According to r2SCAN with HSE06 band edges, NbC in contact with AlN(10-10) (remark: this method failed its lab check) has an electron injection barrier of 2.62 eV and a hole injection barrier of 2.99 eV. At the HSE06 level, ZrTiO4 (zirconium titanate) (Pca21, orthorhombic) shows a net magnetization of 0.00 μB per atom. According to r2SCANh, Se4TeZn5 (I-4m2, tetragonal) has an atomic volume of 23.8 Å³/atom. At the r²SCAN level, As3EuNi5 (Cmcm, orthorhombic) shows an elastic modulus c11 of 216 GPa, an elastic modulus c12 of 75.1 GPa, an elastic modulus c13 of 106 GPa, an elastic modulus c22 of 257 GPa, an elastic modulus c23 of 100 GPa and an elastic modulus c33 of 208 GPa. At the r²SCAN level, Al2Cu2Se3Te (C2, monoclinic) (remark: signs depend on the cell's orientation) shows a piezoelectric charge constant (d14) of 0.3 pC/N, a piezoelectric charge constant (d16) of 0.3 pC/N, a piezoelectric charge constant (d21) of 0.6 pC/N, a piezoelectric charge constant (d22) of -0.3 pC/N, a piezoelectric charge constant (d23) of -0.2 pC/N and a piezoelectric charge constant (d25) of 0.0 pC/N. According to HSE06 with spin–orbit coupling, conduction-band electrons in Al3CuP2Se2 (P-4m2, tetragonal) has a max. power factor/τ (Seebeck magnitude ≥ 100 μV/K, T = 300 K) of 6.5 ×10¹⁰ W/(m K² s). At the r2SCAN with spin–orbit coupling level, Ag2PRb4Sb (Amm2, orthorhombic) shows a spin-orbit-induced spin splitting in the valence band of 3 meV, a conduction-band spin splitting Δc of 0.00 meV and a linear spin-splitting coefficient of the conduction band of 0.13 eV Å. According to HSE06, Bi2MgO8Pb (P-421m, tetragonal) has a calculated bandgap of 0.68 eV. According to r²SCAN, RhVO4 (rhodium orthovanadate) (Pnc2, orthorhombic) has a G-modulus of 88.5 GPa, a Young's modulus of 234 GPa, a Poisson's ratio σ of 0.32, a crystallographic density Dx of 6.01 g cm⁻³, a bulk modulus of 211 GPa and a universal anisotropic index of 0.57. At the r2SCAN+rVV10 level, the InSbSn3 (1 1 -1) surface (C2/m, monoclinic) shows an E_surf of 0.67 J m⁻². At the LAK level, Zr2CAs (P63/mmc) shows a calculated bandgap of 0.00 eV. According to r²SCAN, SiV5 (Cmmm, orthorhombic) (under 3 GPa) has a lowest optical-branch frequency at the BZ center (negative for an imaginary mode) of 147.5 cm^-1. At the r²SCAN level, BaLu2Se3 (P-3m1, trigonal) shows an atomic volume of 25.8 Å³/atom. At the r²SCAN level, B2FeNb2 (Cmmm, orthorhombic) shows a Nb 4d PDOS per atom integrated over occupied states of 4.2, an occupied Nb 4d band center relative to the Fermi level of -2.89 eV, a Fe 3d PDOS per atom integrated over occupied states of 6.6, an occupied Fe 3d band center relative to the Fermi level of -2.33 eV, a B 2p PDOS per atom integrated over occupied states of 2.5 and an occupied B 2p band center relative to the Fermi level of -4.37 eV. According to r2SCAN+U, Mn2WO5 (C2/c) has an atomic volume of 11.9 Å³/atom. According to MACE-MPA-0+D3(BJ) (machine-learned potential), neutral copper at an interstitial site (Cu_i) in CdCl6Na2Sn (R3, rhombohedral) (vs. pure elements, 30 atoms/cell) has a defect formation energy of 1.60 eV. At the r²SCAN level, Ge2O6Pb (P-31m, trigonal) shows a G-modulus of 98 GPa and a Young's modulus of 251 GPa. According to HISS, SeSnTe (P-3m1, trigonal) (+3% (0001) biaxial strain) (remark: doubtful) has a DOS near EF (about ±0.2 eV) of 0.436 states/eV per atom. At the r2SCAN+rVV10 and r2SCAN level, AlAsGa2Se3 (Cm, monoclinic) shows an elastic modulus c11 of 96.8 GPa, an elastic modulus c12 of 13.0 GPa, an elastic modulus c13 of 21.7 GPa, an elastic modulus c22 of 112 GPa, an elastic modulus c23 of 28.9 GPa and an elastic modulus c33 of 89.7 GPa. At the r²SCAN level, AgAl4GaS8 (P-42m, tetragonal) shows a r2SCAN Eg w/o SOC of 2.32 eV. According to HSE06+SOC, Cl6Li2MnPb (P-1, triclinic) (up-up-down spin configuration) has a net magnetization of 0.17 μB per atom. According to r²SCAN, kesterite BeCu2Se4Sn has a K/G of 2.17, a P-wave velocity VP of 4.47 km/s, a transverse sound velocity of 2.39 km/s, a mean sound speed of 2.67 km/s, a Debye temperature TD of 285 K and a minimum lattice thermal conductivity κ_min of 0.66 W/(m K). According to phonons alone in r2SCAN, at 300 K, N4YZr3 (Cmmm, orthorhombic) (spin-orbit: if heavy) has an intrinsic (phonon-limited) resistivity ρ at 300 K of 17.64 μΩ-cm and a conduction-electron mean free path at 300 K calculated with r2SCAN plus any correction for spin-orbit interaction of 5.7 nm. According to r²SCAN, the GeTiY (0 0 1) surface (I4/mmm, tetragonal) (Y termination above Ge) has a tensile surface stress τ averaged over in-plane directions of 0.8 N/m. According to r2SCAN+U, AlFeO6Y2 (P21/c, monoclinic) has an elastic modulus c44 of 141 GPa, an elastic modulus c55 of 113 GPa, an elastic modulus c66 of 95.6 GPa, an elastic modulus c15 of -2.2 GPa, an elastic modulus c25 of -8.3 GPa and an elastic modulus c35 of 10.8 GPa. According to r2SCAN with hybrid band edges, the 4H-SiC/a-Nb0.7Hf0.3O2.35 interface (remark: a learned potential made the glass; this method failed a lab check: barrier for electrons) has a conduction-band offset ΔEc (Nb0.7Hf0.3O2.35 minus 4H-SiC) of 0.071 eV. At the r2SCAN+rVV10 level, Br3INp (Pmma, orthorhombic) shows an energy separation to the next valence band of the same spin of 0.06 eV. According to r2SCAN+rVV10 shifted to the HSE06 gap, CsMgPS4 (P21/m, monoclinic) has a refractive index in the long-wavelength limit of 2.11, an electronic dielectric constant of 4.45, an index of refraction at 589 nm of 2.18, a zero-frequency electronic birefringence Δn(0) of 0.053, an optical anisotropy Δn (589 nm) of 0.065 and an Abbe coefficient of 22. At the r²SCAN level, IrPtRhZr (Pmmm, orthorhombic) shows an elastic modulus c44 of 172 GPa, an elastic modulus c55 of 176 GPa and an elastic modulus c66 of 177 GPa. According to r2SCAN+rVV10, RhSbSe4 (C2/m, monoclinic) (T/K = 300) has a lattice thermal conductivity κL of 16 W/(m K), a kL (no isotope scattering) of 16 W/(m K), a lattice thermal conductivity at a grain size of 100 nm of 8.2 W/(m K), a lattice contribution to the thermal diffusivity of 9.5 mm²/s, a heat capacity at constant volume (Cv) of 1.66 MJ/(m³ K) and a specific-heat-weighted anharmonic phonon linewidth in percent of frequency of 0.50. According to r2SCAN+U, Bi2MnScO6 (C2/c) has an E_hull of 33 meV atom⁻¹, a crystallographic density Dx of 7.80 g cm⁻³ and a formation energy with SOC of -2.064 eV per atom. At the r2SCAN, harmonic level, B2Ge2O7 (Cm, monoclinic) shows a min. optical phonon freq. at Γ (DFT-r2SCAN, neg. if imag.) of 90 cm^-1, a r2SCAN frequency of the highest-lying Γ phonon before the LO-TO correction of 1396 cm^-1, a lowest wavenumber of the cell-doubling phonons calculated with r2SCAN (negative if imaginary) of 7 cm^-1, a frequency of the leading phonon instability in r²SCAN (negative, 0 if no mode is unstable) of 0 cm^-1, a maximum phonon energy ħω_max (r²SCAN) of 1448 cm^-1 and an average phonon frequency (r2SCAN) of 552 cm^-1.